Computed values

C7H13FeNO9 (space group P-1, triclinic)
functional: r2SCAN+U+rVV10
average electron effective mass: 4.40 m_0

ordered Zn0.8Hg0.2S0.2Te0.8 (space group R3m, rhombohedral)
functional: HSE12
average electron effective mass: 0.14 m_0